Simulation summary

Q: What does r²SCAN give for Fe<sub>8</sub>MgNb<sub>3</sub> (#160)?
A: The formation energy relative to the convex hull is 23 meV/atom, the cohesive energy is 4.86 eV/atom, the N(E<sub>F</sub>) is 0.82 per eV per atom, the γ<sub>band</sub> is 23.0 mJ/(mol K²) and the calculated density is 7.63 g cm⁻³.

Task: estimate the r²SCAN result for CaZnAl (Pnma).
Answer: formation energy relative to the convex hull 1 meV/atom, cohesive energy 2.72 eV/atom, N(E<sub>F</sub>) 0.45 per eV per atom, γ<sub>band</sub> 3.21 mJ/(mol K²) and calculated density 3.42 g cm⁻³